Simulation summary

CoAsO4 (space group C2/m, monoclinic) | r2SCAN+D3(BJ) | unit cell volume 123.5 Å³ | number of atoms in the cell 12
Ti3AsH (space group Cmcm, orthorhombic) | r²SCAN | volume of the unit cell (20 atoms) 264.0 Å³ | volume per atom 13.20 Å³
Fe7C3 (space group P63mc, hexagonal) | r²SCAN | unit cell volume 182.6 Å³ | number of atoms in the cell 20
RbO (space group Immm, orthorhombic) | GGA-PBEsol | cell volume V (8 atoms) 173.5 Å³
PbCu16Be7Ge7SiTe32 (space group P1) | HSEsol | unit-cell volume 1623 Å³ | number of formula units Z 1
LaAg3Ga2 (space group C2/m, monoclinic) | r²SCAN | cell volume (24 atoms) 496.6 Å³ | volume per atom 20.69 Å³
Pb4SSe2Te (space group R3m, rhombohedral) | r2SCAN+SOC | volume of the conventional unit cell (hexagonal axes) 723.5 Å³ | number of atoms in the cell 24 | volume per atom 30.14 Å³
PbAs2O6 (space group P-31m, trigonal) | RPBE | unit cell volume 126.2 Å³ | number of formula units Z 1
YbAu2In (space group Fm-3m) | CHGNet 0.3.0 (machine-learned potential) | unit cell volume 343.2 Å³ | number of formula units Z 4
Cd5S3SeTe (space group Imm2, orthorhombic) | HSE | unit cell volume 559.4 Å³ | number of atoms in the cell 20 | volume per atom 27.97 Å³
Ti5Pd (space group P4/mmm, tetragonal) | GGA-PBEsol | unit cell volume 96.94 Å³ | number of atoms in the cell 6
RaPoO3 (space group R3c) | r2SCAN+rVV10 | unit-cell volume (hexagonal axes) 532.2 Å³ | number of formula units Z 6
LaCu2Pt3 (space group Cmmm, orthorhombic) | r²SCAN | unit cell volume 208.3 Å³ | number of formula units Z 2 | volume per atom 17.36 Å³
BaCa2Si6 (space group R-3, rhombohedral) | r²SCAN | volume of the unit cell (hexagonal axes, 27 atoms) 620.5 Å³
Pb2CGe (space group Cm, monoclinic) | GGA-PBEsol | volume of the conventional unit cell 569.4 Å³ | number of formula units Z 6
V2CSe2 (space group R-3m) | r2SCAN+D3(BJ) | unit cell volume (hexagonal axes) 223.9 Å³ | number of atoms in the cell 15
CsCl-type CdS | GGA-PBE | unit cell volume 39.68 Å³ | number of atoms in the cell 2 | volume per atom 19.84 Å³
Na2HgGeS4 (space group I-4, tetragonal) | r2SCAN+rVV10 | volume of the conventional unit cell 391.2 Å³ | number of formula units Z 2
KBiTe2 (space group R3m) | DFT-LDA | volume of the unit cell (hexagonal axes) 421.7 Å³ | number of atoms in the cell 12 | volume per atom 35.14 Å³
PbSmInBr6 (space group P-31c) | r2SCAN+rVV10 | unit cell volume (18 atoms) 669.1 Å³
LaLuO3 (space group Pm-3m, cubic) | GGA-PBEsol | unit cell volume 74.03 Å³ | number of atoms in the cell 5
orthorhombic SrSnO3 (space group Pnma) | PET-OMAD-S+D3(BJ) (machine-learned potential) | unit-cell volume 259.3 Å³ | number of atoms in the cell 20
Na6TlI8 (space group Fm-3m, cubic) | r2SCAN+rVV10 | unit cell volume (Z = 4) 2066 Å³
Ca2LaScS4 (space group P2/m) | r²SCAN | conventional cell volume 178.3 Å³ | number of formula units Z 1